## Sn2GeSeTe2 [No. 156]
PET-MAD-S 1.6 (machine-learned potential) results
conventional cell volume: 179.2 Å³
number of formula units Z: 1
volume per atom: 29.87 Å³

## NaTlCaS2 [C2/m]
BEEF-vdW results
conventional cell volume (20 atoms): 537.9 Å³

## V-Zn-Sn compound V2ZnSn2 [No. 6]
DFT (r2SCAN) results
conventional cell volume: 809.2 Å³
number of atoms in the cell: 40

## titanium nitride
DFT (PBE) results
conventional cell volume: 76.83 Å³
number of formula units Z: 4
volume per atom: 9.604 Å³

## Nb [Fm-3m]
DFT (PBE) results
conventional cell volume: 74.98 Å³
number of atoms in the cell: 4

## Ti-W compound Ti5W [No. 38]
DFT (PBEsol) results
conventional cell volume: 194.9 Å³
number of formula units Z: 2

## manganese [No. 229]
DFT (PBE) results
remark: not the ground state
conventional cell volume (2 atoms): 21.82 Å³

## Mg-Ag-Zn-Ga compound MgAg3ZnGa [No. 11]
DFT (PBEsol) results
conventional cell volume: 199.3 Å³
number of atoms in the cell: 12